compound  symmetry  theory  n_HSE06  Δn (HSE06)
In6MoO12  R-3  HSE06, on the structure from r²SCAN, of the electrons alone, at long wavelengths  2.186  0.071
Cu2MgTiO4  P2/m  HSE06, on the structure from r²SCAN+U, of the electrons alone, at long wavelengths  2.326  0.178
Ca2MgSiF2  P63/mmc  HSE06, on the structure from r²SCAN, of the electrons alone, at long wavelengths  2.460  0.629